DFT results

[r²SCAN+rVV10] rock-salt ErSb in Fm-3m: ħω_p (intraband, unscreened) = 2.44 eV, lowest plasmon excitation energy = 15.57 eV, solar absorptivity of the opaque material = 60 %, T_lum (film thickness 10 nm) = 35 %, mean interband ε″ (800–2500 nm) = 8.4
[r2SCAN] Hf₂ZrCu₆ in P6/mmm, hexagonal: ħω_p (intraband, unscreened) = 4.41 eV, minimum unscreened plasma energy over polarizations = 4.19 eV, lowest plasmon excitation energy = 14.30 eV, −Re(ε)/Im(ε) at a wavelength of 633 nm = 0.53, solar absorptivity of the opaque material = 36 %, T_lum (film thickness 10 nm) = 22 %
[r2SCAN] YNb₄N₆ in Cmcm, orthorhombic: ħω_p (intraband, unscreened) = 2.76 eV, minimum unscreened plasma energy over polarizations = 1.19 eV, lowest plasmon excitation energy = 14.68 eV, −Re(ε)/Im(ε) at a wavelength of 633 nm = 0.12, solar absorptivity of the opaque material = 48 %, T_lum (film thickness 10 nm) = 34 %
[r2SCAN] SrAg₆Al₆ in Immm, orthorhombic: ħω_p (intraband, unscreened) = 4.54 eV, minimum unscreened plasma energy over polarizations = 4.48 eV, lowest plasmon excitation energy = 11.73 eV, −Re(ε)/Im(ε) at a wavelength of 633 nm = 0.64, solar absorptivity of the opaque material = 30 %, T_lum (film thickness 10 nm) = 21 %
[r2SCAN] Ca₅MgNi₄ in C2/m, monoclinic: ħω_p (intraband, unscreened) = 2.95 eV, minimum unscreened plasma energy over polarizations = 2.59 eV, lowest plasmon excitation energy = 9.97 eV, −Re(ε)/Im(ε) at a wavelength of 633 nm = 0.38, solar absorptivity of the opaque material = 41 %, T_lum (film thickness 10 nm) = 38 %
[r2SCAN] V₅W₂Mo₅ in C2/m, monoclinic: ħω_p (intraband, unscreened) = 5.80 eV, minimum unscreened plasma energy over polarizations = 5.43 eV, lowest plasmon excitation energy = 11.15 eV, −Re(ε)/Im(ε) at a wavelength of 633 nm = 0.07, solar absorptivity of the opaque material = 34 %, T_lum (film thickness 10 nm) = 16 %
[r2SCAN] Ca2YS3 in Immm: ħω_p (intraband, unscreened) = 3.98 eV, minimum unscreened plasma energy over polarizations = 3.65 eV, lowest plasmon excitation energy = 1.91 eV, extent of the optically clear region above the plasmon energy = 1.89 eV, solar absorptivity of the opaque material = 56 %, T_lum (film thickness 10 nm) = 94 %
[r2SCAN] Hf₄NiGa in I422, tetragonal: ħω_p (intraband, unscreened) = 3.16 eV, minimum unscreened plasma energy over polarizations = 2.35 eV, lowest plasmon excitation energy = 17.24 eV, −Re(ε)/Im(ε) at a wavelength of 633 nm = 0.53, solar absorptivity of the opaque material = 37 %, T_lum (film thickness 10 nm) = 32 %
[r2SCAN] MgHfPdZn in F-43m, cubic: ħω_p (intraband, unscreened) = 4.56 eV, lowest plasmon excitation energy = 13.34 eV, −Re(ε)/Im(ε) at a wavelength of 633 nm = 0.32, solar absorptivity of the opaque material = 42 %, T_lum (film thickness 10 nm) = 41 %, mean interband ε″ (800–2500 nm) = 41
[r²SCAN+rVV10] SmGaSb₂ in C222₁, orthorhombic: ħω_p (intraband, unscreened) = 3.42 eV, minimum unscreened plasma energy over polarizations = 1.17 eV, lowest plasmon excitation energy = 15.03 eV, solar absorptivity of the opaque material = 46 %, T_lum (film thickness 10 nm) = 23 %, bandwidth of hyperbolic dispersion = 0.28 eV
[r2SCAN] PdCuAs in I4mm: ħω_p (intraband, unscreened) = 6.73 eV, minimum unscreened plasma energy over polarizations = 6.34 eV, lowest plasmon excitation energy = 17.32 eV, −Re(ε)/Im(ε) at a wavelength of 633 nm = 0.04, solar absorptivity of the opaque material = 37 %, T_lum (film thickness 10 nm) = 24 %
[r2SCAN] Sc₄Zr in I4/m, tetragonal: ħω_p (intraband, unscreened) = 2.58 eV, minimum unscreened plasma energy over polarizations = 2.44 eV, lowest plasmon excitation energy = 7.53 eV, −Re(ε)/Im(ε) at a wavelength of 633 nm = 0.22, solar absorptivity of the opaque material = 41 %, T_lum (film thickness 10 nm) = 30 %
[r2SCAN] Mo12Ga2AlSi in Pmmm: ħω_p (intraband, unscreened) = 4.46 eV, minimum unscreened plasma energy over polarizations = 4.12 eV, lowest plasmon excitation energy = 21.86 eV, solar absorptivity of the opaque material = 38 %, T_lum (film thickness 10 nm) = 13 %, bandwidth of hyperbolic dispersion = 0.00 eV
[r2SCAN] Y₂Ni₃PdGe₄ in P-4m2, tetragonal: ħω_p (intraband, unscreened) = 4.79 eV, minimum unscreened plasma energy over polarizations = 4.10 eV, lowest plasmon excitation energy = 16.29 eV, −Re(ε)/Im(ε) at a wavelength of 633 nm = 0.33, solar absorptivity of the opaque material = 42 %, T_lum (film thickness 10 nm) = 35 %
[r2SCAN] Sc₂ZrInO in P4/mmm, tetragonal: ħω_p (intraband, unscreened) = 3.19 eV, minimum unscreened plasma energy over polarizations = 3.02 eV, lowest plasmon excitation energy = 8.08 eV, solar absorptivity of the opaque material = 47 %, T_lum (film thickness 10 nm) = 24 %, bandwidth of hyperbolic dispersion = 0.00 eV
[r2SCAN] CaPd6In6 in Immm: ħω_p (intraband, unscreened) = 4.48 eV, minimum unscreened plasma energy over polarizations = 3.45 eV, lowest plasmon excitation energy = 11.62 eV, −Re(ε)/Im(ε) at a wavelength of 633 nm = 0.48, solar absorptivity of the opaque material = 34 %, T_lum (film thickness 10 nm) = 29 %
[r2SCAN] ordered Hf₀.₅Zr₂.₅Al in Pbam, orthorhombic: ħω_p (intraband, unscreened) = 3.44 eV, lowest plasmon excitation energy = 16.28 eV, solar absorptivity of the opaque material = 38 %, T_lum (film thickness 10 nm) = 18 %, bandwidth of hyperbolic dispersion = 0.00 eV, mean interband ε″ (800–2500 nm) = 50
[r²SCAN+rVV10] Y₄Se₂S in R-3m, rhombohedral: ħω_p (intraband, unscreened) = 3.12 eV, minimum unscreened plasma energy over polarizations = 2.68 eV, lowest plasmon excitation energy = 12.35 eV, −Re(ε)/Im(ε) at a wavelength of 633 nm = 0.44, solar absorptivity of the opaque material = 47 %, T_lum (film thickness 10 nm) = 54 %
[r²SCAN+rVV10] Au2Bi3 in P21/m: ħω_p (intraband, unscreened) = 5.26 eV, minimum unscreened plasma energy over polarizations = 3.98 eV, lowest plasmon excitation energy = 10.52 eV, −Re(ε)/Im(ε) at a wavelength of 633 nm = 0.79, solar absorptivity of the opaque material = 27 %, T_lum (film thickness 10 nm) = 22 %
[r2SCAN] V₂Ni₉Ga in P4/mmm, tetragonal: ħω_p (intraband, unscreened) = 2.48 eV, minimum unscreened plasma energy over polarizations = 1.92 eV, lowest plasmon excitation energy = 13.08 eV, −Re(ε)/Im(ε) at a wavelength of 633 nm = 0.29, solar absorptivity of the opaque material = 33 %, T_lum (film thickness 10 nm) = 11 %
[r2SCAN] ErVB4 in Pbam: ħω_p (intraband, unscreened) = 1.89 eV, minimum unscreened plasma energy over polarizations = 1.45 eV, lowest plasmon excitation energy = 20.61 eV, solar absorptivity of the opaque material = 50 %, T_lum (film thickness 10 nm) = 26 %, bandwidth of hyperbolic dispersion = 0.00 eV
[r2SCAN] Y₂PtGe₆ in Amm2, orthorhombic: ħω_p (intraband, unscreened) = 4.08 eV, minimum unscreened plasma energy over polarizations = 2.39 eV, lowest plasmon excitation energy = 15.92 eV, −Re(ε)/Im(ε) at a wavelength of 633 nm = 0.05, solar absorptivity of the opaque material = 39 %, T_lum (film thickness 10 nm) = 23 %
[r2SCAN] Pt₅GeSi in P4/mmm, tetragonal: ħω_p (intraband, unscreened) = 2.54 eV, minimum unscreened plasma energy over polarizations = 2.48 eV, lowest plasmon excitation energy = 17.04 eV, solar absorptivity of the opaque material = 39 %, T_lum (film thickness 10 nm) = 11 %, bandwidth of hyperbolic dispersion = 0.00 eV
[r2SCAN] Hf₄GaC₂Sb in P-6m2, hexagonal: ħω_p (intraband, unscreened) = 4.35 eV, minimum unscreened plasma energy over polarizations = 2.41 eV, lowest plasmon excitation energy = 19.13 eV, −Re(ε)/Im(ε) at a wavelength of 633 nm = 0.17, solar absorptivity of the opaque material = 42 %, T_lum (film thickness 10 nm) = 31 %